DFT results

Na2Mg2AsP (P4mm) / r²SCAN / average self-force constant of Na 25 N/m / average self-force constant of Mg 101 N/m / average self-force constant of As 102 N/m / average self-force constant of P 100 N/m